Formula  Space group  System  Method  Defect formation energy E$_{f}$ (E$_{F}$ at midgap, most favorable chemical potentials) [eV]  ΔE$_{form}$(H_i, q = +1) at the VBM [eV]
Rb2WSe4  Pnma  interstitial H  the study of a defect (r2SCAN, against HSE06's band edges)  1.67  0.64